DFT results

| Formula | Symmetry | Functional | Remark | Magnetic moment per formula unit [μB] |
|---|---|---|---|---|
| Ba4PbBiO8 | C2/m | r²SCAN | - | 0.00 |
| GaZnCoPt | F4̄3m, No. 216 | AM05 | not the ground state | 0.37 |